At the optB88-vdW level, hexagonal CaTiB4 (P6/mmm) shows a volume of the unit cell of 61.21 Å³ and a number of formula units Z of 1. At the r2SCAN meta-GGA level, rhombohedral ScIn3S6 (R-3) shows a volume of the unit cell (hexagonal axes, Z = 6) of 1321 Å³. At the r2SCAN meta-GGA level, orthorhombic Y4Co19Ir (Imm2) shows a volume of the unit cell (48 atoms) of 673.9 Å³. According to DFT (PBEsol), monoclinic MgBePN3 (Cm) has a volume of the unit cell (24 atoms) of 227.0 Å³. According to DFT-LDA, Hf3Ti3NiAl2 (Amm2) has a volume of the unit cell (Z = 2) of 304.2 Å³. According to optB86b-vdW, tetragonal BaRu2P2 (I4/mmm) has a volume of the unit cell of 195.9 Å³ and a number of formula units Z of 2. At the HSE06+D3 level, MgGe(OH)6 (R-3) shows a volume of the unit cell (hexagonal axes) of 1228 Å³ and a number of atoms in the cell of 168. At the r2SCAN meta-GGA level, Ni3Ti-type ZrPd3 shows a volume of the unit cell of 255.9 Å³ and a number of atoms in the cell of 16. According to DFT (PBEsol), cubic potassium bromide (Pm-3m) has a volume of the unit cell (Z = 1) of 60.27 Å³ and a volume per atom of 30.13 Å³. At the PET-MAD-S 1.6 (machine-learned potential) level, cubic Ga4AsP3 (P-43m) shows a volume of the unit cell (8 atoms) of 166.8 Å³ and a volume per atom of 20.85 Å³. At the PET-OMat-S (machine-learned potential) level, rock-salt tantalum carbide shows a volume of the unit cell (8 atoms) of 89.78 Å³ and a volume per atom of 11.22 Å³. According to r2SCAN meta-GGA, Hf3Nb2Sb3 (I4cm) has a volume of the unit cell (Z = 4) of 665.9 Å³. According to CHGNet 0.3.0+D3(BJ) (machine-learned potential), beta-copper(I) bromide has a volume of the unit cell (Z = 2) of 87.53 Å³. According to HSE06 hybrid DFT, Nb3Pd2 (I4/mmm) has a volume of the unit cell of 163.7 Å³, a number of atoms in the cell of 10 and a volume per atom of 16.37 Å³. At the r2SCAN meta-GGA level, orthorhombic Dy2Co2Al (Immm) shows a volume of the unit cell (Z = 2) of 185.0 Å³ and a volume per atom of 18.50 Å³. At the optB88-vdW level, HfS2 (P63mc) shows a volume of the unit cell of 135.3 Å³, a number of formula units Z of 2 and a volume per atom of 22.55 Å³. According to MACE-MPA-0 (machine-learned potential), tetragonal Sb2S2Te (I4_1md) (remark: doubtful: it relaxed to a cell whose proportions differ from the given one's by over 8%) has a volume of the unit cell (20 atoms) of 696.4 Å³. According to DFT (PBE), cubic DyPtBi (F-43m) (remark: not the ground state) has a volume of the unit cell of 311.5 Å³ and a number of formula units Z of 4. According to r2SCAN meta-GGA, tetragonal tungsten digermanide (I4/mmm) has a volume of the unit cell (6 atoms) of 90.30 Å³. According to r2SCAN meta-GGA, Fe2Ni3Al (P4/mmm) has a volume of the unit cell (12 atoms) of 137.0 Å³. At the DFT (PBEsol) level, trigonal Sc6Hf2N7 (P-3m1) shows a volume of the unit cell (Z = 1) of 178.9 Å³. At the DFT (PBE) level, orthorhombic MgHgSeTe (Pmm2) shows a volume of the unit cell of 128.3 Å³ and a number of formula units Z of 1. According to HSE06 hybrid DFT, R-Nb2O5 (C2/m) has a volume of the unit cell of 194.6 Å³, a number of atoms in the cell of 14 and a volume per atom of 13.90 Å³. At the r2SCAN meta-GGA level, WN2 (P63/mmc) shows a volume of the unit cell (Z = 2) of 57.06 Å³. At the r2SCAN+U level, tetragonal Li5Ni13O18 (I4_1/amd) shows a volume of the unit cell (144 atoms) of 1250 Å³. At the vdW-DF-cx level, orthorhombic SmSCl (Pmmn) shows a volume of the unit cell (Z = 2) of 164.6 Å³. At the r2SCAN meta-GGA level, alpha-KHF2 (I4/mcm) shows a volume of the unit cell (16 atoms) of 212.2 Å³ and a volume per atom of 13.26 Å³. According to r2SCAN meta-GGA, tetragonal Sr2AgSbO6 (I4/m) has a volume of the unit cell of 268.7 Å³ and a number of atoms in the cell of 20. According to DFT (PBEsol), hexagonal Mg5CdO6 (P-6m2) has a volume of the unit cell (Z = 1) of 143.8 Å³. According to r2SCAN+rVV10, monoclinic Tl2MnTi2Se6 (C2/m) has a volume of the unit cell of 551.8 Å³ and a number of formula units Z of 2. At the r2SCAN meta-GGA level, rhombohedral LaCeN2 (R-3m) shows a volume of the unit cell (hexagonal axes) of 208.1 Å³, a number of atoms in the cell of 12 and a volume per atom of 17.34 Å³. According to r2SCAN+rVV10, monoclinic UZrSe4 (C2/m) has a volume of the unit cell of 342.1 Å³ and a number of atoms in the cell of 12.